Computed values

trigonal RuScYO6 [P-31c, trigonal] / r²SCAN / number of electrons in occupied 4d states per Y atom 1.1 / centroid of the occupied Y 4d PDOS (EF = 0) -3.33 eV / number of electrons in occupied 3d states per Sc atom 1.2 / centroid of the occupied Sc 3d PDOS (EF = 0) -3.25 eV / number of electrons in occupied 4d states per Ru atom 5.4 / centroid of the occupied Ru 4d PDOS (EF = 0) -4.91 eV
triclinic Al4SiO8 [P-1, triclinic] / HSE06 / theoretical lowest direct bandgap 6.68 eV [experiment: Al4SiO8 (mullite, Pbam): band gap = 7.7 eV (single crystal, 2:1-mullite)]
Na5AuO2Se [P4/mmm] / r²SCAN / number of electrons in occupied 5d states per Au atom 9.4 / occupied Au 5d band centre relative to the VBM -3.13 eV / number of electrons in occupied 2p states per O atom 5.3 / occupied O 2p band centre relative to the VBM -2.17 eV / number of electrons in occupied 4p states per Se atom 5.3 / occupied Se 4p band centre relative to the VBM -1.09 eV
RbEuGeS4 [P21] / r2SCAN+rVV10 / orbital-resolved DOS at EF for Eu 5d (eV⁻¹ per Eu atom) 0.038 / orbital-resolved DOS at EF for Eu 4f (eV⁻¹ per Eu atom) 1.20 / orbital-resolved DOS at EF for Ge 4s (eV⁻¹ per Ge atom) 0.002 / orbital-resolved DOS at EF for Ge 4p (eV⁻¹ per Ge atom) 0.005 / orbital-resolved DOS at EF for S 3p (eV⁻¹ per S atom) 0.20
aktashite (Hg3Cu6As4S12), As on the Cu site, on the 9b lattice site at 0.03, 0.6, 0 / r2SCAN with HSE06 band edges (remark: further charges may be stable) / zero-phonon energy for electron capture at a centre of charge +1 0.86 eV / reorganisation energy λ for electron capture by a centre of charge +1 0.61 eV / mean phonon energy Eph for capture of an electron by the +1 charge state 12 meV / Huang–Rhys factor S (lower bound, electron capture, q = +1) 49.5 / classical barrier for electron capture by multiphonon emission at a center of charge +1 0.03 eV
monoclinic Pt8La3Ca [Cm, monoclinic], substitutional K impurity at the La site (next to 1 Ca, 3 La and 12 Pt), 1 of 9 replaced / HSE06 / density of states within about 0.4 eV of the Fermi energy 0.462 states/eV per atom
tetragonal NbMnBa2O6 [I4/mmm, tetragonal] / r2SCAN+U / shortest Mn–O distance 1.95 Å / shortest Nb–O distance 1.97 Å / shortest Ba–O distance 2.81 Å
tetragonal CuFeLa2C [P4/mmm, tetragonal] / r²SCAN / bulk modulus K 79 GPa
P4/mmm TiAl(110) grown on Pm-3m SrTiO3(100) / r2SCAN+rVV10 (remark: this method failed a lab check: work of separation) / work of separation W_sep 2.44 J/m²
tetragonal CsAuCl3 perovskite [I4/mmm] / HSE06 / theoretical lowest direct bandgap 1.03 eV / theoretical fundamental gap including spin–orbit effects 0.96 eV / theoretical minimum direct band gap with spin-orbit coupling 1.00 eV
orthorhombic V2FeSe5 [Cmcm, orthorhombic] / r2SCAN+rVV10 / number of electrons in occupied 3d states per Fe atom 6.5 / centroid of the occupied Fe 3d PDOS (EF = 0) -3.22 eV / number of electrons in occupied 3d states per V atom 3.8 / centroid of the occupied V 3d PDOS (EF = 0) -1.96 eV / number of electrons in occupied 4p states per Se atom 4.4 / centroid of the occupied Se 4p PDOS (EF = 0) -2.95 eV
C10H9N3O2 [P21] / r2SCAN+rVV10 / effective mass of holes in the a direction 1.8 m0 / hole effective mass mh* normal to the (001) plane 11 m0
tetragonal In3Al3Fe4Mn2 [I4/mmm, tetragonal] / WC / density of states within about 0.4 eV of the Fermi energy 1.020 states/eV per atom / spin polarization near the Fermi level -59.35 % / largest atomic spin magnetic moment 2.526 μ_B
FeNiPt2 [P4/mmm] / r²SCAN / elongation of the equilibrium crystal shape 1 / flatness of the Wulff polyhedron 1.02 / weighted surface energy γ̄ (Wulff shape) 2.02 J/m² / E_form (5 nm NP) -0.084 eV atom⁻¹ / degree of sphericity of the equilibrium crystal habit 0.92
tetragonal Cu2Ag2O3 [I4_1/amd, tetragonal], neutral Ag vacancy, Ag-rich chemical potentials / r²SCAN / ΔEf without atomic relaxation 0.78 eV / change in total magnetic moment 1 μ_B
YSc2N3 [P-3m1] / r²SCAN / Raman shift of the strongest line 389 cm⁻¹ / percentage share of the strongest Raman line in the spectrum's area 54 / Raman scattering efficiency S of the strongest mode 1300 ×10⁻⁹ per cm per sr / differential Raman cross section per unit volume summed over all lines 2400 ×10⁻⁹ per cm per sr / average electronic permittivity εel 10.20